Computed values

BaAg2Sn3 in P6/mmm, No. 191 by DFT-r2SCAN => unit-cell volume (6 atoms) 162.2 Å³
Zr2SiSb3 in P-4m2, No. 115 by DFT-PBEsol => conventional cell volume 129.0 Å³, number of formula units Z 1
Ti6CuTe2 in P-62m, No. 189 by DFT-HSE06 => cell volume V (9 atoms) 156.2 Å³, volume per atom 17.36 Å³
TaTe2 (tantalum ditelluride) in P63/mmc, No. 194 by r²SCAN+rVV10 => unit cell volume (12 atoms) 327.8 Å³
vysotskite (palladium(II) sulfide) in P42/m, No. 84 by DFT-PBE => unit-cell volume 282.3 Å³, number of formula units Z 8, volume per atom 17.65 Å³
RhPd in P-6m2, No. 187 by DFT (LDA) => unit cell volume 27.54 Å³, number of atoms in the cell 2, volume per atom 13.77 Å³
MnV2O4 in Fd-3m by SevenNet-l3i5 (machine-learned potential) (remark: not the ground state) => cell volume (56 atoms) 660.4 Å³
orthorhombic tridymite (silicon dioxide) in C2221, No. 20 by DFT-PBE => unit cell volume 376.7 Å³, number of formula units Z 8
Pb2ZrSnO6 in Pmm2, No. 25 by DFT-PBEsol => volume of the conventional unit cell 139.9 Å³, number of atoms in the cell 10
IrRhP2S2 in P21, No. 4 by DFT-r2SCAN => unit cell volume (Z = 2) 182.0 Å³
BaCaAu2P2 in P-3m1 by DFT-r2SCAN => volume of the conventional unit cell 138.8 Å³, number of formula units Z 1
AgBiTe in C2/c, No. 15 by DFT-r2SCAN => cell volume (24 atoms) 730.1 Å³
Zn4S2SeTe in P-4m2, No. 115 by DFT-PBEsol => unit cell volume 176.1 Å³, number of formula units Z 1
rutile vanadium dioxide in P42/mnm, No. 136 by DFT-PBE => cell volume (Z = 2) 59.63 Å³
CaGaScN2 in R3m, No. 160 by DFT-PBEsol => cell volume (hexagonal axes, 15 atoms) 208.2 Å³
SrPtSb in P-6m2, No. 187 by DFT-r2SCAN => cell volume 80.72 Å³, number of formula units Z 1
Ga3BP4 in P-4m2 by r²SCAN0 => cell volume V 142.0 Å³, number of atoms in the cell 8, volume per atom 17.75 Å³
Ta4Ni3 in P6/mmm, No. 191 by DFT-PBEsol => volume of the unit cell (Z = 1) 100.5 Å³, volume per atom 14.35 Å³
MgBeS2 in I-42d, No. 122 by r²SCAN+rVV10 => cell volume V (16 atoms) 288.3 Å³
AgSbCl4 in C2/c, No. 15 by r²SCAN+rVV10 => unit-cell volume (24 atoms) 626.6 Å³
Ti2Co7 in Fmmm by DFT-r2SCAN => cell volume (Z = 4) 431.3 Å³
Ti3CrIn2C2 in P3m1 by DFT-r2SCAN => unit-cell volume 117.0 Å³, number of formula units Z 1
MgSnSSe in R3m, No. 160 by PET-OMAD-S (machine-learned potential) => conventional cell volume (hexagonal axes, Z = 3) 264.9 Å³, volume per atom 22.07 Å³
SiGe in P3m1, No. 156 by GFN1-xTB (tight binding) => cell volume 184.8 Å³, number of formula units Z 4
C52H62Si2 in P-1 by MACE-MPA-0+D3(BJ) (machine-learned potential) => unit cell volume (116 atoms) 1136 Å³
CdTiAs2 in R3m by DFT-PBEsol (remark: doubtful) => conventional cell volume (hexagonal axes, 12 atoms) 299.7 Å³
Zr2Mn3Ru in Cmcm by DFT-r2SCAN => cell volume V (24 atoms) 390.2 Å³
Li5AuO4 in C2/m, No. 12 by DFT-PBEsol => unit cell volume 202.5 Å³, number of atoms in the cell 20
HfZr5C3N3 in Cm, No. 8 by PET-MAD-S 1.6 (machine-learned potential) => unit-cell volume (24 atoms) 299.3 Å³
CaSiAs2S6 in P21/c, No. 14 by DFT-r2SCAN => cell volume V 1034 Å³, number of formula units Z 4
Au4Ca4Bi3Sb in P-43m, No. 215 by vdW-DF-cx => conventional cell volume (12 atoms) 324.2 Å³
MnO(SeO3) in P21/m, No. 11 by r²SCAN+rVV10 => unit cell volume (Z = 2) 140.9 Å³, volume per atom 11.74 Å³